- Li2ZnSiS4 [Pc, No. 7]: Boltzmann equation in r2SCAN r2SCAN BTE coherent share of κ_lat at room temperature 1.91 %, highest-to-lowest directional ratio of lattice thermal conductivity κl at room temperature obtained by solving the BTE with r2SCAN force constants 1.20, κ_lat along the lowest-conductivity axis (T = 300 K, BTE, r²SCAN) 6.73 W m-1 K-1, average relative linewidth ⟨Γ/ω⟩ at room temperature from the r2SCAN phonon Boltzmann equation 1.39 %, mean phonon thermal conductivity at room temperature calculated with the r2SCAN functional 7.37 W m-1 K-1
- Mn6ZnGe6 [P6/mmm, No. 191]: DFT-r2SCAN PDOS(EF) of manganese 3d orbitals per eV per atom of Mn 0.41, PDOS(EF) of zinc 3d orbitals per eV per atom of Zn 0.008, PDOS(EF) of germanium 4s orbitals per eV per atom of Ge 0.029, PDOS(EF) of germanium 4p orbitals per eV per atom of Ge 0.18
- Zr5Sn2C3 [R-3m, No. 166]: DFT-PBEsol magnetic moment per atom 0.00 Bohr magnetons per atom
- Zr3TaFe8 [R3m]: DFT-r2SCAN PDOS(EF) of zirconium 4d orbitals per eV per atom of Zr 0.55, PDOS(EF) of tantalum 5d orbitals per eV per atom of Ta 0.84, PDOS(EF) of iron 3d orbitals per eV per atom of Fe 0.45
- Ta2Cu [I4/mmm]: AM05 calculated band-gap energy 0.00 eV
- La2CrGa6 [Fm-3m, No. 225]: DFT-r2SCAN volume per atom 20.7 Å^3/atom
- TiCrAs [P-62m, No. 189]: PBEsol+DMFT max. long-lived d moment (PM state) 0.391 Bohr magnetons, max. d-shell μ_inst 2.013 Bohr magnetons, QP mass enhancement 1.363
- Au2InAl3 [P-4m2, No. 115]: DFT-r2SCAN interband imaginary permittivity ε″ at 3 eV 24, interband imaginary permittivity ε″ at 5 eV 5.5
- β-MgSO4, (021) surface, terminated by 0.5 O (out of MgSO2), with a half layer of O, a half layer of O, MgSO1.5 (out of MgSO2) and O beneath, from the bulk band edges: DFT-r2SCAN surface IP 8.29 eV
- CuPt2O3 [C2/m, No. 12]: DFT-r2SCAN rigidity modulus 57 GPa, Young modulus 156 GPa
- TaRuFe4 [F-43m, No. 216]: MACE-MPA-0 (machine-learned potential) volume per atom 12.9 Å^3/atom
- Rh2GeP [P2_1/c, No. 14]: DFT-r2SCAN interband imaginary permittivity ε″ at 0.5 eV 14, interband imaginary permittivity ε″ at 0.75 eV 17, interband imaginary permittivity ε″ at 1 eV 11, interband imaginary permittivity ε″ at 1.25 eV 12, interband imaginary permittivity ε″ at 1.5 eV 14, interband imaginary permittivity ε″ at 2 eV 23